| compound | method | linear specific heat coefficient γ [mJ/(mol K²)] |
|---|---|---|
| tetragonal IrV | PBEsol+DMFT | 6.602 |